DFT-PBE run on Ni4Si3Ge (No. 6) finished: unit-cell volume = 100.8 Å³, number of formula units Z = 1
DFT-PBE run on Hf3ZrS8 (No. 111) finished: unit-cell volume = 246.1 Å³, number of formula units Z = 1
DFT (r2SCAN) run on Sc5O5N (No. 12) finished: unit-cell volume (Z = 2) = 255.6 Å³
DFT-PBEsol run on Ag2SbGaSe4 (Aem2) finished: unit-cell volume = 867.8 Å³, number of atoms in the cell = 32
DFT (LDA) run on gold(III) chloride (No. 14) finished: unit-cell volume (16 atoms) = 380.5 Å³
hybrid DFT (HSE06) run on La2Co2GeSi (No. 99) (remark: doubtful: it relaxed to a cell whose proportions differ from the given one's by over 8%) finished: unit-cell volume = 129.5 Å³, number of formula units Z = 1, volume per atom = 21.58 Å³
DFT-PBE run on AgFe2AsO6 (C2) finished: unit-cell volume = 660.0 Å³, number of formula units Z = 4
DFT (r2SCAN) run on Ga4BAs5 (No. 160) finished: unit-cell volume (hexagonal axes) = 628.6 Å³, number of atoms in the cell = 30
HISS run on Pt6Ag2Zn (No. 69) finished: unit-cell volume = 551.7 Å³, number of formula units Z = 4, volume per atom = 15.33 Å³
DFT-PBE run on triclinic CaGe2O5 finished: unit-cell volume (16 atoms) = 189.7 Å³
DFT-PBEsol run on Mg3Lu4Co2 (No. 10) finished: unit-cell volume (Z = 1) = 194.8 Å³
DFT-PBE run on NbAg3 (No. 221) finished: unit-cell volume = 73.07 Å³, number of formula units Z = 1
DFT-PBEsol run on PbSiO4 (No. 216) finished: unit-cell volume = 581.2 Å³, number of atoms in the cell = 24
rMS-RPBEl run on Mg3Co4Ga (P4/mmm) (remark: doubtful: it relaxed to a cell whose proportions differ from the given one's by over 8%) finished: unit-cell volume (8 atoms) = 110.4 Å³
hybrid DFT (HSE06) run on TaNb4N5 (No. 38) finished: unit-cell volume = 213.3 Å³, number of formula units Z = 2
DFT (LDA) run on ordered K0.5Na0.5InBr2 (No. 10) finished: unit-cell volume = 247.3 Å³, number of atoms in the cell = 8